Formula & Space group & Functional & Constant-volume heat capacity at 50 K [J/(mol K)] & Constant-volume heat capacity at 100 K [J/(mol K)] & Constant-volume heat capacity at 200 K [J/(mol K)] & Constant-volume heat capacity at 298 K [J/(mol K)] & Constant-volume heat capacity at 600 K [J/(mol K)] & Constant-volume heat capacity at 1000 K [J/(mol K)] & experiment \\
\hline
AuRhO$_{2}$ & P6$_{3}$/mmc, hexagonal & r2SCAN & 17.6 & 34.4 & 59.6 & 75.6 & 92.4 & 96.8 & - \\
kyanite (Al2SiO5) & P-1 & r2SCAN & 3.2 & 24.0 & 80.8 & 120.8 & 172.0 & 188.8 & heat capacity = 29.1 cal/(mol K) (kyanite, 300 K) \\
lanthanum vanadate (LaVO4) & I4$_{1}$/a, tetragonal & r2SCAN & 20.4 & 53.4 & 93.0 & 113.4 & 137.4 & 144.6 & - \\
lithium manganate(V) (Li3MnO4) & Pmn2$_{1}$, orthorhombic & r2SCAN+U & 12.8 & 44.8 & 106.4 & 141.6 & 180.8 & 192.0 & - \\
NiO2 & P63mc & r2SCAN+U+rVV10 & 3.3 & 10.5 & 31.8 & 48.0 & 66.3 & 71.7 & - \\
NaSr$_{2}$IO$_{6}$ & P2$_{1}$/c, monoclinic & r2SCAN & 40 & 93 & 159 & 195 & 232 & 243 & - \\
CsCuS & Cmcm & r2SCAN+rVV10 & 38.4 & 54.3 & 66.3 & 70.5 & 73.5 & 74.4 & - \\
LuBi2O4Cl & P4/mmm & r2SCAN & 48.0 & 94.4 & 145.6 & 169.6 & 191.2 & 196.0 & - \\